Calculated properties

1. MnIr (I41/amd): DFT (r2SCAN) unit cell volume 110.1 Å³, number of atoms in the cell 8
2. Sc2Ti6N (Fm-3m): DFT (PBEsol) unit cell volume 584.8 Å³, number of formula units Z 4, volume per atom 16.24 Å³
3. Cu2HgSnSe4 (I-4): PET-MAD-S 1.6 (machine-learned potential) unit cell volume (Z = 2) 396.0 Å³
4. Ti2HfNbC4 (P4mm): PET-MAD-S 1.6 (machine-learned potential) unit cell volume 88.47 Å³, number of formula units Z 1, volume per atom 11.06 Å³
5. Na2Li2ZrS2O2 (C2/m): DFT (r2SCAN) unit cell volume (Z = 2) 269.0 Å³
6. Cr3Ta8O24 (P2/m): r²SCAN+U unit cell volume (35 atoms) 405.3 Å³
7. In2GaP3 (P3m1): GFN1-xTB (tight binding) unit cell volume 299.0 Å³, number of formula units Z 2
8. NaSr4B3N6 (Im-3m): r²SCAN+rVV10 unit cell volume 423.1 Å³, number of atoms in the cell 28, volume per atom 15.11 Å³